First-principles data

BaI6 in P4/mcc | GGA-PBE | density: 3.29 g/cm³ | cohesive energy: 2.17 eV/atom
KCoF4 in Cmcm, #63 | r²SCAN+U | density: 3.26 g/cm³
ThNiGeSi in Cmcm | GGA-PBEsol | density: 9.24 g/cm³ | states at Fermi level: 0.32 per eV per atom
Li2PdO2 in I4/mmm, #139 | r²SCAN | density: 5.21 g/cm³ | energy above competing phases: 167 meV/atom | cohesive energy: 3.92 eV/atom | states at Fermi level: 0.40 per eV per atom; vs expt.: Li2PdO2 (phase not stated): density = 4.87 g/cm³ (orthorhombic)